Cd$_{2}$HgIn$_{3}$Sb$_{3}$S$_{3}$ (Cm) by r2SCAN => average distance from Cd to its 4 nearest neighbors 2.698 Å, average distance from Hg to its 4 nearest neighbors 2.774 Å